Task: estimate the PET-OMAD-S (machine-learned potential) result for Sn2Ge2PAs3 in C2.
Answer: conventional cell volume 389.9 Å³ and number of formula units Z 2

Q: What does r2SCAN meta-GGA give for YRuIr in Imma?
A: The conventional cell volume is 213.0 Å³ and the number of atoms in the cell is 12.

Task: estimate the AM05 result for In4GaBN6 in #143.
Answer: conventional cell volume (Z = 1) 155.6 Å³

Task: estimate the r2SCAN meta-GGA result for Ca4N2IBr in R-3m.
Answer: conventional cell volume (hexagonal axes) 517.2 Å³ and number of formula units Z 3

Task: estimate the r2SCAN meta-GGA result for Y5Pt7Se2 in #139.
Answer: conventional cell volume 572.6 Å³ and number of atoms in the cell 28

Q: What does HSE06 hybrid DFT give for 211 MAX phase Nb2AlC?
A: The conventional cell volume is 115.5 Å³, the number of formula units Z is 2 and the volume per atom is 14.44 Å³.

Q: What does r2SCAN0 give for foordite (tin niobate)?
A: The conventional cell volume (36 atoms) is 459.7 Å³ and the volume per atom is 12.77 Å³.

Task: estimate the DFT (PBEsol) result for CdZn5O6 in #21.
Answer: conventional cell volume (Z = 2) 297.5 Å³ and volume per atom 12.40 Å³

Q: What does MACE-MPA-0 (machine-learned potential) give for PrMn2Si2 in #139?
A: The conventional cell volume is 169.7 Å³, the number of formula units Z is 2 and the volume per atom is 16.97 Å³.

Task: estimate the PET-OMAD-S (machine-learned potential) result for WTi2Ru5 in Fmm2.
Answer: conventional cell volume (32 atoms) 451.5 Å³

Task: estimate the PET-OMat-S (machine-learned potential) result for CrAlB in #10.
Answer: conventional cell volume (Z = 2) 69.98 Å³

Q: What does DFT (PBE) give for Ge5C in #44?
A: The conventional cell volume (Z = 2) is 233.7 Å³.

Q: What does BEEF-vdW give for Nb6FeRh in #200?
A: The conventional cell volume is 134.7 Å³, the number of formula units Z is 1 and the volume per atom is 16.84 Å³.

Q: What does AM05 give for CdZnO2 in #156?
A: The conventional cell volume is 56.07 Å³ and the number of formula units Z is 1.

Task: estimate the DFT (PBEsol) result for Hf3ZrS8 in #10.
Answer: conventional cell volume 265.9 Å³ and number of atoms in the cell 12

Task: estimate the r2SCAN meta-GGA result for Co3NiPdPtCu4 in #123.
Answer: conventional cell volume (Z = 2) 239.2 Å³ and volume per atom 11.96 Å³